Simulation summary

Within PBEsol+D3(BJ), Ga₃InAs₄ in P4̄m2 is found to have a conventional cell volume of 186.3 Å³ and a number of formula units Z of 1.
PdCs₂S₂ in Cmc2₁ was studied in PET-OMat-S (machine-learned potential), where its conventional cell volume equals 619.0 Å³, its number of atoms in the cell equals 20 and its volume per atom equals 30.95 Å³.
Ir₆Sc₁₇CuO₃₆ in P1 was studied in r2SCAN, where its conventional cell volume (Z = 1) equals 700.8 Å³.
Within SCAN, D024 Pd₃Hf in P6₃/mmc is found to have a conventional cell volume (16 atoms) of 247.8 Å³.
Within SevenNet-0 (machine-learned potential), Li₂F in P3̄m1 is found to have a conventional cell volume (Z = 1) of 38.75 Å³ and a volume per atom of 12.92 Å³.
Within r²SCAN+rVV10, Ba2GdInS5 in Cmc21 is found to have a conventional cell volume (36 atoms) of 960.8 Å³ and a volume per atom of 26.69 Å³.
MgSnGe2Sb4 in Cm was studied in r2SCAN, where its conventional cell volume (16 atoms) equals 426.3 Å³.
Pd3Pb3Bi4 in I-43d was studied in r²SCAN+rVV10, where its conventional cell volume equals 1019 Å³ and its number of atoms in the cell equals 40.
Within PBEsol, TiSnBa₂O₆ in P4/mmm is found to have a conventional cell volume (Z = 1) of 134.0 Å³ and a volume per atom of 13.40 Å³.
Within EAM (force field), hcp copper is found to have a conventional cell volume (2 atoms) of 23.55 Å³.
Within PBEsol, Ga₃Co₂RhZr₃ in P6̄2m is found to have a conventional cell volume (Z = 1) of 140.1 Å³ and a volume per atom of 15.57 Å³.
SnBi₄ in I4/mmm was studied in PET-OMAD-S (machine-learned potential), where its conventional cell volume (Z = 2) equals 293.3 Å³.
Within SevenNet-l3i5 (machine-learned potential), TiTl₂O₃ in Pnma is found to have a conventional cell volume (Z = 4) of 501.3 Å³.
rock-salt CaO in Fm-3m was studied in revTPSS, where its conventional cell volume equals 111.0 Å³ and its number of atoms in the cell equals 8.
Within HSE06, LiNa₂Se₃ in P1 is found to have a conventional cell volume (Z = 2) of 294.4 Å³.
Within r2SCAN, GaIrLi₂ in F4̄3m is found to have a conventional cell volume (16 atoms) of 209.4 Å³.
Within rev-vdW-DF2, Nb₃Se₅Cl₇ in P2₁/m is found to have a conventional cell volume of 743.4 Å³, a number of atoms in the cell of 30 and a volume per atom of 24.78 Å³.
Hf8AgZn3 in P4/mmm was studied in r2SCAN, where its conventional cell volume equals 237.0 Å³, its number of atoms in the cell equals 12 and its volume per atom equals 19.75 Å³.
Al₂Sc₃N₅ in Immm was studied in PET-MAD-S 1.6 (machine-learned potential), where its conventional cell volume (20 atoms) equals 202.0 Å³ and its volume per atom equals 10.10 Å³.
Within HSE06, Na₃SH in Pm3̄m is found to have a conventional cell volume of 84.85 Å³ and a number of formula units Z of 1.
Within PET-OMat-S (machine-learned potential), AlGaInSb₃ in P3m1 is found to have a conventional cell volume of 193.4 Å³ and a number of formula units Z of 1.
Within WC, barium copper sulfide fluoride in P4/nmm is found to have a conventional cell volume of 147.9 Å³ and a number of atoms in the cell of 8.
NaCo4S5 in P-6m2 was studied in r2SCAN, where its conventional cell volume (Z = 1) equals 160.4 Å³.
Within r²SCAN+U, CoHgF₈ in C2/m is found to have a conventional cell volume (Z = 2) of 274.2 Å³.
cobaltous sulfide in F4̄3m was studied in r2SCAN, where its conventional cell volume equals 141.5 Å³, its number of formula units Z equals 4 and its volume per atom equals 17.69 Å³.
spinel CoCr2O4 in Fd-3m was studied in PBEsol, where its conventional cell volume (Z = 8) equals 555.0 Å³.
NbKSe₃ in R3m was studied in LDA, where its conventional cell volume (hexagonal axes) equals 382.5 Å³ and its number of atoms in the cell equals 15.
GaZnScMg in Pmmm was studied in r2SCAN, where its conventional cell volume equals 72.07 Å³, its number of atoms in the cell equals 4 and its volume per atom equals 18.02 Å³.
Within SevenNet-0 (machine-learned potential), muriate of potash is found to have a conventional cell volume of 258.7 Å³ and a number of atoms in the cell of 8.
Within PBE, CuLuCsO₃ in Imm2 is found to have a conventional cell volume (Z = 2) of 195.8 Å³.
wolframite InTaO4 in P2/c was studied in HSE06, where its conventional cell volume equals 144.7 Å³ and its number of formula units Z equals 2.
Within HSE06, SrMgZn2Ga2 in P-3m1 is found to have a conventional cell volume of 127.6 Å³, a number of formula units Z of 1 and a volume per atom of 21.26 Å³.